DFT results

According to PBEsol, Y3PSe2 in C2/m has a cell volume V of 272.6 Å³ and a number of formula units Z of 2.
According to r²SCAN, Ta2WSi6 in C222 has a unit cell volume of 252.8 Å³, a number of formula units Z of 2 and a volume per atom of 14.05 Å³.
According to PBEsol, orthorhombic Ga5N2P3 in Imm2 has a unit-cell volume (20 atoms) of 323.4 Å³.
At the AM05 level, orthorhombic CuKO in Cmcm shows a unit-cell volume of 260.0 Å³ and a number of atoms in the cell of 12.
According to PBEsol+D3, tetragonal Mg2GeSe4 in I-42m (remark: doubtful: it relaxed to a cell whose proportions differ from the given one's by over 8%) has a cell volume of 363.4 Å³ and a number of atoms in the cell of 14.
According to r²SCAN, monoclinic magnesium scandium sulfide in C2/m has a cell volume of 534.5 Å³ and a number of formula units Z of 4.
At the PBE level, tetragonal Zr2HfO6 in I4/mmm shows a conventional cell volume (Z = 2) of 199.3 Å³.
According to r²SCAN, orthorhombic ZnFe2Cr in Cmmm has a conventional cell volume of 95.84 Å³ and a number of atoms in the cell of 8.
At the PET-MAD-S 1.6 (machine-learned potential) level, tetragonal SrClBr in P4/nmm shows a unit cell volume of 186.3 Å³ and a number of formula units Z of 2.
According to r²SCAN, trigonal Ti2NCl2 in P-3m1 has a conventional cell volume (5 atoms) of 78.75 Å³.
At the r²SCAN level, Y3NiIn5 in P-62m shows a conventional cell volume (9 atoms) of 211.2 Å³.
According to r²SCAN, tetragonal CuTiSc2 in P4/mmm has a conventional cell volume of 75.62 Å³, a number of formula units Z of 1 and a volume per atom of 18.90 Å³.
At the MACE-MPA-0 (machine-learned potential) level, tetragonal La2MgO4 in I4/mmm shows a cell volume V of 192.8 Å³, a number of atoms in the cell of 14 and a volume per atom of 13.77 Å³.
At the PBE level, orthorhombic Al3Ni3Zr2Hf in Amm2 shows a unit-cell volume of 287.2 Å³ and a number of formula units Z of 2.
According to r²SCAN, monoclinic CuSrBaSi2O7 in P21 has a cell volume V (24 atoms) of 348.7 Å³ and a volume per atom of 14.53 Å³.
At the PET-MAD-S 1.6 (machine-learned potential) level, orthorhombic Zn3HgSeTe3 in Amm2 shows a cell volume V of 459.7 Å³, a number of atoms in the cell of 16 and a volume per atom of 28.73 Å³.